According to HSE06 hybrid DFT, MnCoPtAl (space group F-43m) has a formation energy from the elements of -0.8 eV atom⁻¹.